First-principles data

Compound	Symmetry	System	Theory	Remark	Result
tetragonal AuNa5O2Se	P4/mmm, tetragonal	-	DFT (r2SCAN)	-	energy above the convex hull 0.0 meV/atom; cohesive energy (E_coh) 3.13 eV/atom; mass density 3.92 g/cc; formation energy with SOC -1.235 eV/atom
Cr2UTcO8	Cmmm	-	r²SCAN+U	-	effective mass of electrons along the crystallographic c axis 2.4 m_0; electron effective mass along the a axis 7.3 m_0
monoclinic MnRb3O3	P21/c, monoclinic	-	r²SCAN+U	-	heat of formation -1.66 eV/atom
MgScS2	Fd-3m	-	DFT (r2SCAN)	-	lowest principal plasma energy 3.51 eV; ratio of the second-largest to the largest principal plasma energy 1; total solar absorptance of a smooth, flat surface 61 %; visible light transmittance of a film 200 nm thick 16 %; plasmonic FOM (−Re ε/Im ε) at 555 nm 0.00; reflectance at 555 nm 8 %
monoclinic GaInSb2Se2	Pm, monoclinic	-	rVV10	-	mean atomic volume 32.3 Å^3/atom
AsO2	Pnma	-	r²SCAN+rVV10	-	stiffness coefficient c44 16.8 GPa; stiffness coefficient c55 29.2 GPa; stiffness coefficient c66 14.1 GPa
amorphous HfAl2O5	-	Sn on Hf's site	hybrid DFT (HSE06)	this method failed its lab check; a learned potential made the glass	standard deviation of the (0/-1) trap level above EV among sites 0.20 eV; standard deviation of the (-1/-2) trap level above EV among sites 0.51 eV; standard deviation of the (0/-2) trap level above EV among sites 0.25 eV
cubic NbN(100) covered by YF3(010)	-	-	r²SCAN+rVV10	this method missed its lab check	total (electronic + ionic) dielectric constant of the film's bulk phase along the interface normal 8.93; optical dielectric constant of the film's bulk crystal along the film normal 2.59